Computed values

HSE06 run on Zn2MgN2 (space group Pmma, orthorhombic) finished: magnetic moment = 0.00 μB per formula unit
HSE06 run on elpasolite ScKRb2F6 finished: magnetic moment = 0.00 μB/formula unit
BEEF-vdW run on Ni2Pd2Ag4Fe11Mn (space group I4mm, tetragonal) (remark: another spin order may be lower) finished: total spin moment per formula unit = 34.48 μB
r2SCAN run on LiCa3OsO6 (space group R-3c) finished: total spin moment = 0.00 μB/formula unit
r2SCAN+rVV10 run on zinc blende mercury selenide finished: magnetic moment = 0.00 μB per formula unit
r2SCAN run on IrErB4 (space group Pbam, orthorhombic) (remark: 4f moments left out) finished: magnetic moment = 0.00 μB/formula unit
r2SCAN run on InCoV4CaSi (space group Cmcm, orthorhombic) (remark: the magnetic order is undecided) finished: net magnetic moment = 0.38 μB/formula unit
r2SCAN+rVV10 run on Cd3AgTe4 (space group I-42m, tetragonal) finished: total spin moment = 0.00 μB per formula unit
r2SCAN+rVV10 run on InPd2 (space group Pnma, orthorhombic) finished: magnetic moment = 0.00 μB/formula unit
PBE run on Li7Ga2 (space group P-3m1) finished: net magnetic moment = 0.00 μB/formula unit
r2SCAN run on Zn3BeS4 (space group P-4m2) finished: total spin moment per formula unit = 0.00 μB
r2SCAN run on Ta16CrAl7O48 (space group Fmmm, orthorhombic) finished: magnetic moment = 0.00 μB/formula unit
r2SCAN+rVV10 run on OsRb2Br4F2 (space group C2/m, monoclinic) finished: total magnetic moment = 0.00 μB/formula unit
r2SCAN+rVV10 run on Sn3La4Sb8 (space group C2/m, monoclinic) finished: total magnetic moment per formula unit = 0.00 μB
r2SCAN run on RhCuNa2O4 (space group P2/m, monoclinic) finished: magnetic moment per formula unit = 2.0 μB
r2SCAN+rVV10 run on Mg2Sc6C (space group Fm-3m, cubic) finished: magnetic moment per formula unit = 0.56 μB
r2SCAN run on FeN2 (space group Pa-3) finished: magnetic moment per formula unit = 1.81 μB
r2SCAN run on orthorhombic dicalcium stannide finished: magnetic moment = 0.00 μB per formula unit
r2SCAN run on GaTi2SiN5 (space group P4/nmm) finished: total magnetic moment per formula unit = 0.00 μB
r2SCAN run on NbScO3 (space group R-3, rhombohedral) (remark: the magnetic order is undecided) finished: magnetic moment = 0.33 μB per formula unit
r2SCAN+U+rVV10 run on Mn2TlSbCl8 (space group C2/m, monoclinic) finished: net magnetic moment = 0.00 μB/formula unit
r2SCAN+rVV10 run on CuH2C10O4F12 (space group P-1) finished: total magnetic moment per formula unit = 1.00 μB
PBE run on CrFeLaO4 (space group R3m, rhombohedral) (remark: another spin order may be lower) finished: net moment per formula unit = 7.82 μB
r2SCAN run on matlockite-type strontium fluorochloride (space group P4/nmm, tetragonal) finished: magnetic moment = 0.00 μB per formula unit
r2SCAN run on Sr2H3I (space group P-3m1) finished: magnetic moment per formula unit = 0.00 μB
r2SCAN run on FeNiCu2S4 (space group P-42m, tetragonal) finished: total spin moment per formula unit = 0.00 μB
r2SCAN run on In3Ti2S8 (space group Imm2) finished: net moment = 0.00 μB/formula unit
revTPSS run on Pt4CdGa4Si3 (space group R3m) finished: total spin moment per formula unit = 0.00 μB
HSE03 run on Mo4GaSe8 (space group F-43m) (remark: another spin order may be lower) finished: magnetic moment per formula unit = 0.99 μB
optB88-vdW run on Sr2Au2CoO2S2 (space group I4/mmm) (remark: another spin order may be lower) finished: total spin moment = 2.17 μB/formula unit
r2SCAN run on Ta2FeRu (space group Fm-3m) finished: total magnetic moment = 1.67 μB per formula unit
TPSS run on NiCo3YB (space group P6/mmm, hexagonal) (remark: doubtful; another spin order may be lower) finished: total magnetic moment = 2.08 μB per formula unit